{"formula": "PtRh2Mo", "sg": "Cmmm", "xc": "GAM", "DOS near E_F (about ±0.4 eV) [states/eV per atom]": 1.310}
{"formula": "W3Mo3Nb2Ta4", "sg": "I4/mmm", "xc": "HSE06", "DOS near E_F (about ±0.4 eV) [states/eV per atom]": 0.638, "Ta2NbMo3–Ta2NbW3 mixing energy (P4/mmm endmembers as reference) [meV per atom]": 3.041}
{"formula": "HgZn5Ni8Ge2", "sg": "Cmmm", "case": "(001) biaxial strain, ε = +2.4%", "xc": "GGA-PBEsol", "DOS near E_F (about ±0.4 eV) [states/eV per atom]": 0.486, "energy relative to the unstrained structure [meV per atom]": 5.088, "mean in-plane normal stress in the tension-positive convention [GPa]": 3.621}
{"formula": "Ca2Au4Ga3Sn", "sg": "P-4m2", "case": "neutral Sn-on-Ga antisite (4-fold site), 30-atom cell", "xc": "HSE06", "DOS near E_F (about ±0.4 eV) [states/eV per atom]": 0.333}